Computed values

GGA-PBEsol gives SrBiO3 in R3, #146 a cell volume (hexagonal axes, 30 atoms) of 490.4 Å³.

r²SCAN+D4 predicts that Ag2GeF6 in P-31m, #162 has a cell volume (9 atoms) of 124.3 Å³.

GGA-PBEsol predicts that Ag5Al in P-3m1, #164 has a cell volume of 98.84 Å³ and a number of formula units Z of 1.

GGA-PBEsol predicts that InGaPSb in P3m1, #156 has a cell volume of 107.5 Å³ and a number of formula units Z of 1.

r²SCAN+rVV10 gives P5Te in C2/m, #12 a cell volume (Z = 4) of 540.0 Å³.

r²SCAN predicts that Hf2NbCo3 in R-3m, #166 has a cell volume (hexagonal axes) of 270.2 Å³ and a number of atoms in the cell of 18.

MACE-MPA-0 (machine-learned potential) predicts that CsLi2RhCl6 in R-3 has a cell volume (hexagonal axes, Z = 3) of 870.0 Å³.

SevenNet-l3i5 (machine-learned potential) gives rock-salt ZrN a cell volume of 98.27 Å³, a number of formula units Z of 4 and a volume per atom of 12.28 Å³.

r²SCAN+rVV10 predicts that BaCdS2 in Pnma, #62 has a cell volume of 421.0 Å³, a number of formula units Z of 4 and a volume per atom of 26.31 Å³.

GGA-PBEsol predicts that NdAuPb in P6_3mc, #186 has a cell volume of 152.3 Å³, a number of atoms in the cell of 6 and a volume per atom of 25.39 Å³.

GFN1-xTB (tight binding) gives TiSi4C5 in I-4m2, #119 a cell volume of 226.0 Å³ and a number of formula units Z of 2.

GGA-PBEsol predicts that Sc2VAsO8 in I-4m2, #119 has a cell volume (Z = 2) of 278.4 Å³.